Calculated properties

DFT-HSE06 predicts that rhombohedral LaNiPtGa (No. 160) has a unit cell volume (hexagonal axes) of 236.6 Å³ and a number of formula units Z of 3.

r²SCAN+rVV10 gives CuGeAsTe (R3m) a cell volume V (hexagonal axes) of 290.5 Å³ and a number of atoms in the cell of 12.